At the r2SCAN level, Y2ScInN4 [Cmmm] (at 4 GPa) shows a minimum optical phonon frequency ω_min at the Γ point (imaginary modes negative) of 98.90 cm-1.
According to r2SCAN+rVV10 with HSE06 band edges, In(101)/HfO2(001) (tetragonal zirconia type) has an electron barrier height of 1.32 eV.
According to r2SCAN, AgMgCa [Pnma] has a plasma frequency ω_p of 4.72 eV, a root mean square (RMS) electron velocity on the Fermi surface of 6.43 ×10⁵ m/s, a product of electrical resistivity ρ and carrier mean free path λ of 15.3 ×10⁻¹⁶ Ω m², an ω_p,min of 4.30 eV, a maximum plasma energy ħω_p of 5.13 eV and a best-axis ρλ of 12.9 ×10⁻¹⁶ Ω m².
According to r2SCAN+SOC, electrons in Zn2AlO2N [Cmc21] has a thermoelectric power at 300 K and a carrier density of 1e+18 cm⁻³ of -329 uV/K, a thermoelectric power at 300 K and a carrier density of 1e+19 cm⁻³ of -148 uV/K and a thermoelectric power at 300 K and a carrier density of 1e+20 cm⁻³ of -41 uV/K.
At the MACE-MPA-0 (machine-learned potential) level, NbTi3Zr4Ge4 [I-42m] shows a speed of sound (shear waves, polycrystal) of 3.198 km s⁻¹ and a Θ_D (elastic) of 402.8 K.
According to r2SCAN with HSE06 band edges, a vacancy on the Al sublattice (V_{Al}) in tetragonal Al2S3 (8e site, x = 0, y = 0.25, z = 0.2, in the growth limit that most favours the defect) (remark: further charges may be stable) has a ΔE_f(q = +3) with the Fermi energy at the VBM of 1.14 eV, a ΔE_f(q = +1) with the Fermi energy at the VBM of 1.54 eV, a ΔE_f(q = 0) with the Fermi energy at the VBM of 2.85 eV, a ΔE_f(q = -2) with the Fermi energy at the VBM of 3.92 eV and a ΔE_f(q = -3) with the Fermi energy at the VBM of 4.99 eV.
At the r2SCAN, Reuss's bound at 300 K level, Al2Li3 [R-3m] shows a Reuss bulk modulus K_R at 300 K (r2SCAN) of 35.3 GPa.
According to r2SCAN, AgCaTeF [P4/nmm] has a F c-axis RMS displacement at 298 K of 0.109 Å and an rms vibrational amplitude of fluorine in a direction perpendicular to c at 298 K of 0.109 Å.
At the r2SCAN+SOC level, conduction electrons in Mg(H2PO4)2·2H2O [P2_1/c] shows a thermoelectric power at 900 K and a carrier density of 1e+18 cm⁻³ of -548 uV/K, a thermoelectric power at 900 K and a carrier density of 1e+19 cm⁻³ of -351 uV/K and a thermoelectric power at 900 K and a carrier density of 1e+20 cm⁻³ of -167 uV/K.
At the r2SCAN with HSE06 band edges level, substitutional N on the O site (N_{O}) in Cd4OS3 [Pmn2_1] shows a (−/0) acceptor level above the valence band of 0.98 eV and a (−/0) acceptor level below the conduction band of 0.79 eV.
At the PBEsol level, LuHg2AgSe2S2 [Cm] shows a minimum optical phonon frequency ω_min at the Γ point (imaginary modes negative) of 19.05 cm-1.
According to r2SCAN, Ni2BaAsP [I4mm] has an imaginary part of the interband dielectric function at 0.5 eV of 44, an imaginary part of the interband dielectric function at 0.75 eV of 21, an imaginary part of the interband dielectric function at 1 eV of 11, an imaginary part of the interband dielectric function at 1.25 eV of 7.1, an imaginary part of the interband dielectric function at 1.5 eV of 8.1 and an imaginary part of the interband dielectric function at 2 eV of 6.7.
According to r2SCAN, RhMg2LaBa [P4/mmm] has an orbital-resolved DOS at E_F for Ba 5d (eV⁻¹ per Ba atom) of 1.03, an orbital-resolved DOS at E_F for La 5d (eV⁻¹ per La atom) of 0.71, an orbital-resolved DOS at E_F for La 4f (eV⁻¹ per La atom) of 0.094 and an orbital-resolved DOS at E_F for Rh 4d (eV⁻¹ per Rh atom) of 0.24.
According to r2SCAN, TaMnRu2 [P4/mmm] has an abs(C_Q) for Mn of 9.38 MHz, a maximum manganese nuclear quadrupole resonance (NQR) frequency of 2.81 MHz, an electric field gradient V_zz at Ru of -4.85 ×10²¹ V/m², an asymmetry parameter of the electric field gradient at Ru of 0.10, an abs(C_Q) for Ru of 53.9 MHz and a maximum ruthenium nuclear quadrupole resonance (NQR) frequency of 16.1 MHz.
At the r2SCAN+rVV10 level, ordered Ba0.5Ca0.5Te2 [P4/nbm] (at a temperature of 300 K) shows a κ_ph of 1.4 W m-1 K-1, an isotope-pure lattice thermal conductivity (LTC) of 1.4 W m-1 K-1, a lattice thermal conductivity at a grain size of 100 nm of 1.1 W m-1 K-1, a lattice component of thermal diffusivity of 1.2 mm²/s, a volumetric specific heat at constant volume of 1.17 MJ/(m³ K) and an anharmonic phonon linewidth as a percentage of phonon frequency (weighted by heat capacity) of 2.5.
At the r2SCAN level, La4Pt3Zn [Pmm2] shows a single-crystal elastic constant C11 of 97.8 GPa, a single-crystal elastic constant C12 of 57.7 GPa, a single-crystal elastic constant C13 of 62.7 GPa, a single-crystal elastic constant C22 of 97.1 GPa, a single-crystal elastic constant C23 of 70.9 GPa and a single-crystal elastic constant C33 of 88.0 GPa.